Calculations on KSb$_{2}$Se$_{4}$ (space group #2) with r²SCAN+rVV10 yield an electrons per atom (filled shells, K 3p) of 6.0, a band centre from the valence band top (filled shells, K 3p) of -13.93 eV, an electrons per atom (filled shells, Sb 5s) of 1.8, a band centre from the valence band top (filled shells, Sb 5s) of -8.65 eV, an electrons per atom (filled shells, Sb 5p) of 2.6 and an electrons per atom (filled shells, Se 4p) of 4.5.
With HSE06, we obtain for TcBe$_{16}$Sn$_{15}$As$_{32}$ (space group #81) a theoretical band gap of 1.03 eV.
Calculations on an O vacancy (V$_{O}$) in BaSr$_{2}$GaO$_{4}$F (space group #140) with r²SCAN with HSE06 band edges (remark: further charges may be stable) yield a transition level above valence band (+2/+1) of 2.29 eV, a transition level below conduction band (+2/+1) of 3.44 eV, a transition level above valence band (+1/0) of 2.79 eV and a transition level below conduction band (+1/0) of 2.94 eV.
Calculations on Ca$_{2}$Mn$_{2}$P$_{2}$N (space group #12) with r²SCAN yield a magnetic moment of 0.00 μB/atom.